[vdW-DF-cx] GeSiO4 (Cmmm, #65): unit cell volume = 106.2 Å³, number of formula units Z = 2, volume per atom = 8.846 Å³
[revPBE] Cd4As2Br3 (Pa-3, #205): conventional cell volume = 2277 Å³, number of formula units Z = 8
[LDA] SnPbSTe (R3m, #160): unit-cell volume (hexagonal axes) = 427.2 Å³, number of formula units Z = 3
[GGA-PBE] Pt-Mg compound PtMg2 (Fm-3m, #225): cell volume V (Z = 4) = 247.7 Å³
[optB88-vdW] GeTe (P63/mmc): unit cell volume (Z = 2) = 116.1 Å³
[r²SCAN] neodymium ruthenium silicide NdRu3Si2 (P6/mmm, #191): cell volume (6 atoms) = 98.22 Å³, volume per atom = 16.37 Å³
[r²SCAN+SOC] La-Y-Al compound La3YAl8 (P3m1, #156): cell volume V = 263.3 Å³, number of formula units Z = 1
[r²SCAN+rVV10] bismuth aluminum sulfide BiAlS3 (Ama2, #40): cell volume V (Z = 4) = 513.4 Å³, volume per atom = 25.67 Å³
[r²SCAN+U] Na2V3O7 (P-3): unit cell volume (Z = 6) = 974.9 Å³
[r²SCAN] CaNiAl4 (Pmma): volume of the conventional unit cell = 209.0 Å³, number of atoms in the cell = 12, volume per atom = 17.42 Å³
[r²SCAN] cerium iridium silicide Ce2Ir12Si7 (P-6, #174): unit cell volume = 317.9 Å³, number of atoms in the cell = 21, volume per atom = 15.14 Å³
[r²SCAN+U] barium strontium manganese oxide BaSr3MnO5 (Pmmn, #59): unit cell volume = 340.0 Å³, number of atoms in the cell = 20, volume per atom = 17.00 Å³
[PBE+U] Li3Co3TeO8 (C2/m, #12): unit cell volume = 315.9 Å³, number of atoms in the cell = 30
[HSE] La5YSc4Al5SiO23N (C2, #5): cell volume (Z = 4) = 2018 Å³, volume per atom = 12.61 Å³
[r²SCAN+rVV10] WO2Cl2 (Fmm2, #42): volume of the unit cell = 412.6 Å³, number of atoms in the cell = 20
[SevenNet-0 (machine-learned potential)] Sr-Ca-Zn compound Sr3CaZn2 (P4/mmm, #123): cell volume (6 atoms) = 219.0 Å³